C4H4MnN8O2 (P21/c, #14) was studied in r2SCAN+rVV10 shifted to the HSE06 gap, where its index of refraction at 35° to the a-axis for a wavelength of 589 nm equals 1.79, its n (E ∥ b, λ = 589 nm) equals 2.52 and its refractive index (589 nm, 45° from c) equals 3.93.
PbMgSe2 (Pmc21, #26) was studied in SCAN0, where its calculated direct gap Eg,dir equals 3.537 eV and its optical transition energy (median) equals 6.049 eV.
a (-112)-oriented Gd3NbO7 surface (P-1, #2) (terminated by O over O and O, from the bulk band edges) was studied in DFT (r2SCAN), where its surface electron affinity χ equals 3.1 eV.
Within DFT (r2SCAN), Zr2FeCoIr2Al2 (P-4m2, #115) is found to have a calculated Eg of 0.0 eV.
Within DFT-PBEsol, Ni5Cu7 (Cmmm, #65) is found to have a K0 of 194 GPa.
Within DFT-PBEsol, MgCdSi2P4 (I-4, #82) (biaxial ε∥ = -1.2%, (001) plane) is found to have a total energy per atom referenced to zero strain of 1.738 meV/atom and an average in-plane normal stress (+ tensile, − compressive) of -1.132 GPa.
Within DFT (r2SCAN), Ga4SiO8 (C2/m, #12) (biaxial ε∥ = +3%, (001) plane) is found to have an a-axis length of 12.66 Å, a b lattice parameter of 3.031 Å, a c-axis length of 9.258 Å, a calculated density of 5.110 g cm⁻³, an average nearest-neighbour interatomic distance of 1.832 Å and a shortest bond length from Si to its first coordination sphere of 1.713 Å.
AlVO4 (P-1) was studied in DFT (r2SCAN), where its C44 equals 62.5 GPa, its C55 equals 53.2 GPa, its C66 equals 61.1 GPa, its C14 equals 4.2 GPa, its C15 equals 13.2 GPa and its C16 equals 13.4 GPa.
Rh5Mn (P-3m1, #164) was studied in DFT-PBEsol, where its D(E) averaged from about 0.2 eV below to about 0.2 eV above EF equals 1.256 states/eV per atom, its spin polarisation of the electronic states near the Fermi level equals 3.16 % and its highest spin magnetic moment among all atomic sites equals 1.213 μ_B.
Within r2SCAN+U, TaV2MoO6 (R3, #146) is found to have an average Ta Bader charge of 2.92 e, an average V Bader charge of 1.58 e, an average Mo Bader charge of 1.92 e and an average O Bader charge of -1.33 e.
Ca3Pd6PtB2 (R-3m) was studied in DFT (r2SCAN), where its formation energy per atom equals -0.7 eV/atom.
Within r2SCAN shifted to the HSE06 gap, KIrF5 (C2/c, #15) is found to have a calculated energy difference ΔE (absorption onset minus band gap) of 0.03 eV, an absorption threshold for vertical transitions at α = 10 μm⁻¹ of 4.07 eV, a direct contribution to the absorption coefficient at 589 nm of 0.00 per μm and a photovoltaic efficiency limit of a 0.5 μm film from direct optical transitions of 6.2 %.
Within r2SCAN with spin–orbit coupling, holes in Ba2Ca2P2O (I4/mmm) (remark: The undoped crystal's own electrons and holes change the coefficient by 10 μV/K or more up to 10¹⁸ per cm³ at 900 K, and the second set's often at heavier doping and lower temperature too. Those values hang on the gap, and on giving electrons and holes the same relaxation time. r2SCAN usually makes a gap too narrow. HSE06 gives these bands a gap of 1.09 eV) is found to have a maximum power factor per unit relaxation time (PF/τ) at room temperature of 6.3 ×10¹⁰ W/(m K² s), a maximum power factor per unit relaxation time (PF/τ) at 600 K of 16 ×10¹⁰ W/(m K² s) and a maximum power factor per unit relaxation time (PF/τ) at 900 K of 33 ×10¹⁰ W/(m K² s).
LaZn4Ga3 (P4/mmm, #123) was studied in r2SCAN+rVV10, where its total magnetic moment per atom equals 0.0 Bohr magnetons per atom.
Within r2SCAN+U, YTiO3 (P-1, #2) is found to have a rigidity modulus of 64 GPa and an elastic modulus (E) of 169 GPa.
HfTiCSb (P-6m2, #187) was studied in DFT (r2SCAN), where its DOS-weighted average of E − EF over occupied Sb 5s states equals -10.04 eV, its number of 5p electrons per antimony atom in filled states equals 3.5 and its DOS-weighted average of E − EF over occupied Sb 5p states equals -3.69 eV.
SrFe2F6 (C2/m, #12) was studied in r2SCAN+U, where its total magnetic moment per atom equals 0.0 Bohr magnetons per atom.
MnNi2PdN (P4/mmm) was studied in r2SCAN with spin–orbit coupling, where its mL(Ni) with spins along the c direction equals 0.033 μ_B, its nickel orbital moment m_orb for S ∥ a equals 0.034 μ_B and its palladium orbital moment m_orb for S ∥ a equals 0.027 μ_B.
Within DFT (r2SCAN), Rb2KSbF6 (R3) is found to have a calculated Eg of 5.0 eV.
Within r2SCAN+rVV10, Mg3VS4 (R-3m, #166) is found to have a cell volume per atom of 17 Å³ per atom.
Within DFT-PBEsol, TaNbVN3 (Amm2, #38) is found to have a lowest optical phonon frequency at Γ (imaginary shown as negative) of 167.0 cm^-1.
Pr2CoPtO6 (P21/c) was studied in r2SCAN+U, where its rigidity modulus equals 54.7 GPa, its elastic modulus (E) equals 149 GPa, its negative ratio of transverse to axial strain equals 0.36, its calculated density equals 8.41 g cm⁻³, its hydrostatic bulk modulus equals 175 GPa and its universal anisotropy index A^U equals 0.51.
Within hybrid DFT (HSE06), CuHPO3·2H2O (P21/c, #14) is found to have a largest unsigned sphere-projected magnetic moment among copper sites of 0.80 μ_B.
A neutral gallium monovacancy in Ca3Ga4O9 (Cmm2, #35) (8f (0.11, 0.09, 0.51), under gallium-rich growth conditions) was studied in DFT (r2SCAN), where its defect formation enthalpy ΔHf equals 7.6 eV.